CoGaSn2Sb3 (P-1, No. 2) by r²SCAN+rVV10 => volume 26.9 Å³ per atom
ScRuGa5 (P4/mmm, No. 123) by r2SCAN => resistivity times mean free path along worst axis 17.3 ×10⁻¹⁶ Ω m²
a-Ge13Se87 (at.%) by r²SCAN+rVV10 (remark: a learned potential made the glass; this method failed its lab check; its conductivities tend to be low) => Allen-Feldman thermal conductivity (100 K) 0.116 W/(m K), Allen-Feldman thermal conductivity (150 K) 0.122 W/(m K), Allen-Feldman thermal conductivity (200 K) 0.124 W/(m K), Allen-Feldman thermal conductivity (250 K) 0.126 W/(m K), Allen-Feldman thermal conductivity (400 K) 0.127 W/(m K), Allen-Feldman thermal conductivity (500 K) 0.127 W/(m K)
ScBC (P63/mmc, No. 194) by r2SCAN => elastic constant (C11) 621 GPa, elastic constant (C12) 36.4 GPa, elastic constant (C13) 116 GPa, elastic constant (C33) 347 GPa, elastic constant (C44) 218 GPa
argutite (GeO2), +1.6% [001] uniaxial strain, lateral dimensions fixed by SevenNet-l3i5 (machine-learned potential) => energy relative to the unstrained cell 3.692 meV/atom, uniaxial stress, positive in tension 7.462 GPa
Ca5Co2Sc2O12 (C2) by r²SCAN+U (remark: the magnetic order is undecided) => net magnetic moment 0.00 μB per atom
Sc2HfZrAs4 (P2/m) by r2SCAN => interband ε2 (3 eV) 11, interband ε2 (5 eV) 11
Ba2BiSbO6 (R-3, No. 148), fluorine substitutional on oxygen, growth conditions giving the lowest defect formation energy by r²SCAN with HSE06 band edges => formation energy with Fermi level in mid gap 0.81 eV
Zr2Rh2Ge (C2/c, No. 15) by r2SCAN => mean interband ε2 from 800 to 2500 nm 44
Li2La2Ge3 (Cmcm) by r2SCAN => interband ε2 (0.5 eV) 34, interband ε2 (0.75 eV) 20, interband ε2 (1 eV) 14, interband ε2 (1.25 eV) 13, interband ε2 (1.5 eV) 15, interband ε2 (2 eV) 18
Li6Nd(BO3)3 (P21/c, No. 14) by r2SCAN => elastic constant (C44) 43.2 GPa, elastic constant (C55) 30.8 GPa, elastic constant (C66) 47.5 GPa, elastic constant (C15) 17.3 GPa, elastic constant (C25) -1.1 GPa, elastic constant (C35) 4.0 GPa
Zn5In2S8 (I-4m2, No. 119) by r2SCAN => largest shear thickness coupling k2 0.5 %, largest clamped film e31f 0.14 C/m², largest harvesting figure 0.22 GPa